According to r²SCAN, hexagonal Ta2AlB [P63/mmc, No. 194] has a Vzz(Ta) of 13.2 ×10²¹ V/m², an EFG asymmetry parameter η at the Ta site of 0.00, an absolute value of eQV_zz/h at the tantalum nucleus of 1015 MHz, a highest NQR transition frequency for Ta of 218 MHz, a Vzz(Al) of -4.17 ×10²¹ V/m² and an EFG asymmetry parameter η at the Al site of 0.00.
According to r²SCAN+U, LiCdNp2O8 [Cmm2] has a Vzz(Li) of -0.077 ×10²¹ V/m², an EFG asymmetry parameter η at the Li site of 0.20, an absolute value of eQV_zz/h at the lithium nucleus of 0.075 MHz, a highest NQR transition frequency for Li of 0.038 MHz, a Vzz(Cd) of -8.83 ×10²¹ V/m² and an EFG asymmetry parameter η at the Cd site of 0.51.